Li2ZnCl4 in Pmn21, #31 was studied in r²SCAN+rVV10, where its mass per unit volume equals 2.35 g/cm3 and its cohesive energy equals 3.26 eV/atom.
La4Mg3MnNi16 in P-43m, #215 was studied in r2SCAN, where its mass per unit volume equals 7.64 g/cm3, its cohesive energy equals 4.33 eV/atom and its DOS at the Fermi level equals 0.671 per eV per atom.
Within r2SCAN, EuAu2F8 in I422, #97 is found to have a mass per unit volume of 6.65 g/cm3, a signed distance to the hull of all other phases (positive above) of 39 meV per atom, a cohesive energy of 3.59 eV/atom and a DOS at the Fermi level of 0.53 per eV per atom.
Mn2RhPt in Fm-3m, #225 was studied in r2SCAN, where its mass per unit volume equals 11.73 g/cm3 and its cohesive energy equals 4.99 eV/atom.
Na2BaO(O2) in P63mc, #186 was studied in r2SCAN, where its mass per unit volume equals 4.10 g/cm3, its signed distance to the hull of all other phases (positive above) equals 63 meV per atom and its cohesive energy equals 3.78 eV/atom.
Within r²SCAN+rVV10, WSe2 in C2/m is found to have a mass per unit volume of 8.86 g/cm3, a signed distance to the hull of all other phases (positive above) of 96 meV per atom, a cohesive energy of 5.12 eV/atom and a DOS at the Fermi level of 0.14 per eV per atom. Measurements on WSe2 (P63/mmc) find a cohesive energy of 5.13 eV per atom (heats of formation). Measurements on WSe2 (hexagonal, P63/mmc) find a density of 9.2 g/cm³ (298 K).
Within PBE+D3(BJ), InGaTe2 in R3m is found to have a mass per unit volume of 5.663 g/cm3, an average nearest-neighbor distance of 2.690 angstrom, a lattice parameter a of 4.187 angstrom, a c of 25.48 angstrom and an avg. NN distance at the Te site (3 neighbors) of 2.769 angstrom.
Within r2SCAN, BaV2OF6 in Cc, #9 is found to have a mass per unit volume of 4.65 g/cm3, a cohesive energy of 5.42 eV/atom and a DOS at the Fermi level of 0.446 per eV per atom.
K3BP2 in Immm, #71 was studied in r2SCAN, where its mass per unit volume equals 1.78 g/cm3, its signed distance to the hull of all other phases (positive above) equals 15 meV per atom and its cohesive energy equals 3.13 eV/atom. In experiments on K3BP2 (monoclinic), the density is 1.802 g/cm³ (single crystal, X-ray density).
BaB2O4 in R-3, #148 was studied in r2SCAN, where its mass per unit volume equals 3.70 g/cm3 and its cohesive energy equals 6.58 eV/atom. In the lab, BaB2O4 (β, R3c) shows a density of 3.85 g/cm³ (single crystal).
La2LuAlO6 in P21/c, #14 (without spin polarization) was studied in r2SCAN, where its mass per unit volume equals 7.49 g/cm3 and its cohesive energy equals 6.93 eV/atom.
Within r2SCAN, Mg3V2O8 in R-3m, #166 is found to have a mass per unit volume of 3.53 g/cm3, a signed distance to the hull of all other phases (positive above) of 19 meV per atom and a cohesive energy of 5.68 eV/atom. Experimentally, Mg3V2O8 (orthorhombic, Cmce) has a density of 3.473 g/cm³ (calculated crystallographic density).
Within r2SCAN, YZn2Ga6P8 in R-3m, #166 is found to have a mass per unit volume of 4.29 g/cm3, a cohesive energy of 3.61 eV/atom and a DOS at the Fermi level of 0.136 per eV per atom.
Within r2SCAN, SrSeO3 in P21/m, #11 is found to have a mass per unit volume of 4.65 g/cm3, a signed distance to the hull of all other phases (positive above) of -129 meV per atom and a cohesive energy of 4.62 eV/atom.
TaV2Si in Ama2, #40 was studied in r2SCAN, where its mass per unit volume equals 9.13 g/cm3, its cohesive energy equals 5.89 eV/atom and its DOS at the Fermi level equals 1.00 per eV per atom.
Within r2SCAN, Ta3ReTc2 in Cmmm, #65 is found to have a mass per unit volume of 15.97 g/cm3, a signed distance to the hull of all other phases (positive above) of 1 meV per atom, a cohesive energy of 7.88 eV/atom and a DOS at the Fermi level of 0.20 per eV per atom.